Q: What does SevenNet-0 (machine-learned potential) give for orthorhombic Zn2SrO3 [Immm]?
A: The volume of the unit cell (12 atoms) is 153.0 Å³ and the volume per atom is 12.75 Å³.

Task: estimate the r2SCAN+rVV10 result for perite (BiPbO2Cl).
Answer: unit cell volume (Z = 4) 386.4 Å³

Q: What does PBEsol give for orthorhombic IrRuO4 [Cmmm]?
A: The conventional cell volume is 125.4 Å³ and the number of atoms in the cell is 12.

Q: What does PBEsol give for Hf2Ti4In2C [I4/mmm]?
A: The volume of the unit cell is 308.6 Å³ and the number of formula units Z is 2.